r2SCAN gives CaNi4P3 [#123] a Ni NQCC (absolute value) of 10.1 MHz and a highest ν_NQR(Ni) of 5.60 MHz.

r2SCAN+rVV10 gives Ba2LaGaS5 [#36] a Ga NQCC (absolute value) of 25.8 MHz and a highest ν_NQR(Ga) of 12.9 MHz.

r2SCAN+U predicts that KMnMo2O8 [P-1] has a Mn NQCC (absolute value) of 20.9 MHz, a highest ν_NQR(Mn) of 6.26 MHz, a V_zz(Mo) of -2.37 ×10²¹ V/m², a (V_xx − V_yy)/V_zz at the Mo site of 0.39, a Mo NQCC (absolute value) of 1.26 MHz and a highest ν_NQR(Mo) of 0.368 MHz.

r2SCAN gives SrCaRh2Zn [#44] a Ca NQCC (absolute value) of 2.81 MHz, a highest ν_NQR(Ca) of 0.565 MHz, a V_zz(Rh) of -9.10 ×10²¹ V/m², a (V_xx − V_yy)/V_zz at the Rh site of 0.38, a V_zz(Zn) of 8.94 ×10²¹ V/m² and a (V_xx − V_yy)/V_zz at the Zn site of 0.51.

r2SCAN predicts that Ba2Pd2Ga3 [#12] has a Pd NQCC (absolute value) of 144 MHz and a highest ν_NQR(Pd) of 40.6 MHz.

r2SCAN+U gives YCrMoO6 [#163] an O NQCC (absolute value) of 1.23 MHz and a highest ν_NQR(O) of 0.333 MHz.

r2SCAN gives CaAu5Ga2 [#71] a Ga NQCC (absolute value) of 35.7 MHz and a highest ν_NQR(Ga) of 18.1 MHz.

r2SCAN gives Mg2Zn15Ga2 [R-3m] a Ga NQCC (absolute value) of 24.9 MHz and a highest ν_NQR(Ga) of 12.4 MHz.

r2SCAN+rVV10 predicts that Rb2MnNp2S6 [#12] has a Mn NQCC (absolute value) of 9.92 MHz and a highest ν_NQR(Mn) of 2.63 MHz.

r2SCAN gives ScMg2Ni [#63] a Mg NQCC (absolute value) of 5.17 MHz, a highest ν_NQR(Mg) of 1.55 MHz, a V_zz(Ni) of -4.24 ×10²¹ V/m², a (V_xx − V_yy)/V_zz at the Ni site of 0.02, a Ni NQCC (absolute value) of 16.6 MHz and a highest ν_NQR(Ni) of 8.30 MHz.

r2SCAN gives La4CoRu [#14] a Ru NQCC (absolute value) of 41.8 MHz and a highest ν_NQR(Ru) of 11.6 MHz.

r2SCAN predicts that Mg2ZnSn2 [#72] has a Zn NQCC (absolute value) of 2.84 MHz, a highest ν_NQR(Zn) of 0.824 MHz, a V_zz(Sn) of -5.43 ×10²¹ V/m² and a (V_xx − V_yy)/V_zz at the Sn site of 0.09.